Computed values

IrNiCo2Fe4 (space group P4/mmm) | r2SCAN | unit cell volume (8 atoms): 96.80 Å³ | volume per atom: 12.10 Å³
marcasite iron disulfide | PBEsol | unit cell volume: 77.90 Å³ | number of formula units Z: 2
Sc3CdN (space group Pm-3m) | PBEsol | unit cell volume: 86.19 Å³ | number of atoms in the cell: 5 | volume per atom: 17.24 Å³
Ta3W5 (space group P4/mmm) | r2SCAN | unit cell volume: 132.5 Å³ | number of formula units Z: 1